Simulation summary

compound  space group  system  functional  remark  result  measured
Hg<sub>6</sub>CdTe<sub>7</sub>  #160  neutral Te vacancy (site 2 of 7), supercell size: 42 atoms  vdW-DF2  -  computed E<sub>LUMO</sub> − E<sub>HOMO</sub> 0.000 eV  -
Pt<sub>3</sub>Zr<sub>2</sub>S<sub>5</sub>Se<sub>5</sub>  #156  Te on the Se site (site 5 of 5), sublattice concentration 1/15  HSE06+D3(BJ)  -  computed E<sub>LUMO</sub> − E<sub>HOMO</sub> 0.129 eV; computed largest energy gap near the Fermi level 0.602 eV  -
Sn<sub>2</sub>Pb<sub>3</sub>MgSe<sub>6</sub>  #156  neutral Pb antisite on the Se site (site 6 of 6), supercell size: 36 atoms  HSE06  doubtful: the moment doesn't fit the electron count, so bands are partly filled on this k-mesh  computed E<sub>LUMO</sub> − E<sub>HOMO</sub> 0.000 eV; net magnetic moment of the simulation cell (spin only) 1.5 μ_B; largest single-site spin moment (m<sub>max</sub>) 0.286 μ_B  -
In6GaAs7  Cm  Se substituting for As (site 3 of 7), 1 in 21  r2SCAN  -  computed E<sub>LUMO</sub> − E<sub>HOMO</sub> 0.000 eV  -
W2S2SeTe  P3m1  I substituting for Te (site 2 of 2), 1 in 6  HSE06  -  computed E<sub>LUMO</sub> − E<sub>HOMO</sub> 0.000 eV; largest single-site spin moment (m<sub>max</sub>) 0.261 μ_B  -
thortveitite (scandium disilicate)  #12  Pd on the Sc site, sublattice concentration 1/8  HSE12  -  computed E<sub>LUMO</sub> − E<sub>HOMO</sub> 2.965 eV; net magnetic moment of the simulation cell (spin only) 1 μ_B; largest single-site spin moment (m<sub>max</sub>) 0.687 μ_B  -
ordered Ga<sub>0.875</sub>Al<sub>0.125</sub>P<sub>0.25</sub>As<sub>0.75</sub>  #160  Fe on the Ga site (site 6 of 7), sublattice concentration 1/21  PBEsol  doubtful: it relaxed to a cell whose proportions differ from the given one's by over 8%  computed E<sub>LUMO</sub> − E<sub>HOMO</sub> 0.000 eV  -
OsCrTlO<sub>6</sub>  #149  neutral Tl self-interstitial, supercell size: 27 atoms  optPBE-vdW  doubtful: the moment doesn't fit the electron count, so bands are partly filled on this k-mesh  computed E<sub>LUMO</sub> − E<sub>HOMO</sub> 0.000 eV  -
LiNbO3-type magnesium metatitanate  #161  Au on the Ti site, sublattice concentration 1/8  WC  -  computed E<sub>LUMO</sub> − E<sub>HOMO</sub> 0.000 eV  -
Ga6AlAs7  R3  neutral As vacancy (site 3 of 3), 42-atom cell  HSE06  -  computed E<sub>LUMO</sub> − E<sub>HOMO</sub> 0.000 eV  -
Sn<sub>5</sub>Ge<sub>3</sub>Si<sub>6</sub>  #1  -  AM05  -  computed E<sub>LUMO</sub> − E<sub>HOMO</sub> 0.038 eV  -
SnPb<sub>2</sub>S<sub>2</sub>Se  #164  As on the Se site, sublattice concentration 1/4  HSE06  -  computed E<sub>LUMO</sub> − E<sub>HOMO</sub> 0.000 eV  -
Ga5N2PAs2  R3m  S substituting for As (site 2 of 2), 1 in 8  HSE06  -  computed E<sub>LUMO</sub> − E<sub>HOMO</sub> 0.000 eV  -
ordered Si<sub>0.5</sub>Ge<sub>0.2</sub>Sn<sub>0.3</sub>  #44  P on the Ge site (next to 4 Sn), sublattice concentration 1/6  PBEsol  -  computed E<sub>LUMO</sub> − E<sub>HOMO</sub> 0.000 eV  -
In<sub>6</sub>PAs<sub>2</sub>Sb<sub>3</sub>  #1  Sn on the In site (site 5 of 6), sublattice concentration 1/12  r2SCAN  -  computed E<sub>LUMO</sub> − E<sub>HOMO</sub> 0.000 eV  -
ZnSnSb2  I-42d  Ta substituting for Zn, 1 in 8  r2SCAN+rVV10  doubtful: the moment doesn't fit the electron count, so bands are partly filled on this k-mesh  computed E<sub>LUMO</sub> − E<sub>HOMO</sub> 0.000 eV  -
Nb<sub>3</sub>S<sub>5</sub>  #1  Ta on the Nb site (site 3 of 6), sublattice concentration 1/12  HSE06  -  computed E<sub>LUMO</sub> − E<sub>HOMO</sub> 0.000 eV  -
HfV<sub>2</sub>MgO<sub>6</sub>  #146  neutral O vacancy (site 1 of 2), supercell size: 40 atoms  HSE06  -  computed E<sub>LUMO</sub> − E<sub>HOMO</sub> 1.017 eV; net magnetic moment of the simulation cell (spin only) 16 μ_B; largest single-site spin moment (m<sub>max</sub>) 1.698 μ_B  -
As2Te3  P-1  S substituting for As, 1 in 14  PBEsol+D3(BJ)  -  computed E<sub>LUMO</sub> − E<sub>HOMO</sub> 0.000 eV  -
chalcopyrite copper gallium selenide  -  Tl on the Ga site, 25% Tl-doped  PBEsol  -  computed E<sub>LUMO</sub> − E<sub>HOMO</sub> 0.000 eV  -
ordered Hg<sub>0.8</sub>Zn<sub>0.2</sub>Se  #119  -  HSE06  -  computed E<sub>LUMO</sub> − E<sub>HOMO</sub> 0.155 eV  -
chalcopyrite copper indium sulfide  -  Ti on the Cu site, 25% Ti-doped  r2SCAN  doubtful: the moment doesn't fit the electron count, so bands are partly filled on this k-mesh  computed E<sub>LUMO</sub> − E<sub>HOMO</sub> 0.000 eV; computed largest energy gap near the Fermi level 0.215 eV  undoped CuInS2 (chalcopyrite, I-42d): band gap 1.53 eV (300 K)
VTa<sub>2</sub>O<sub>6</sub>  #136  -  OFR2  not the ground state  computed E<sub>LUMO</sub> − E<sub>HOMO</sub> 0.086 eV  -
Sc<sub>2</sub>SrTe<sub>4</sub>  #11  -  rev-vdW-DF2  -  computed E<sub>LUMO</sub> − E<sub>HOMO</sub> 0.117 eV  -
In<sub>3</sub>NP<sub>2</sub>  #119  O on the P site, sublattice concentration 1/10  vdW-DF3-opt2  -  computed E<sub>LUMO</sub> − E<sub>HOMO</sub> 0.000 eV  -
Sn<sub>3</sub>ZrS<sub>8</sub>  #164  Br on the S site (site 4 of 4), sublattice concentration 1/24  Hartree-Fock  -  computed E<sub>LUMO</sub> − E<sub>HOMO</sub> 0.000 eV  -
CdHg3Te4  Amm2  Bi substituting for Hg (site 1 of 2), 1 in 12  r2SCAN  -  computed E<sub>LUMO</sub> − E<sub>HOMO</sub> 0.000 eV  -